Computed values

La12Cu10O31 in C2
functional: r²SCAN
magnetisation: 0.001 T
spin polarisation at Fermi level: 21 %

La6RuSn2 in P-62m
functional: r²SCAN
magnetisation: 0.049 T
spin polarisation at Fermi level: 25 %

Sc5InGa2 in I4/mcm
functional: r²SCAN
magnetisation: 0.086 T
spin polarisation at Fermi level: 14 %

NiPtSe4 in P2/m
functional: r2SCAN+rVV10
magnetisation: 0.023 T
spin polarisation at Fermi level: 45 %

K2Li2NpS4 in C2/m
functional: r²SCAN
magnetisation: 0.17 T

NbFe8Al3 in P3m1
functional: r²SCAN
magnetisation: 1.26 T
spin polarisation at Fermi level: -10 %

HfTe4V in P2/m
functional: r2SCAN+rVV10
magnetisation: 0.10 T
spin polarisation at Fermi level: 43 %

Mo3Np2Si4 in P2_1/c
functional: r²SCAN
magnetisation: 0.52 T
spin polarisation at Fermi level: 5 %

YbP5O14 in C2/c
functional: r²SCAN
magnetisation: 0.046 T

Cl6CrKMn in P-31c
functional: r2SCAN+U+rVV10
magnetisation: 0.40 T

Br6CaPuRb in P-31c
functional: r2SCAN+U
magnetisation: 0.16 T

Y2MgMnO6 in P21/c
functional: r2SCAN+U
magnetisation: 0.32 T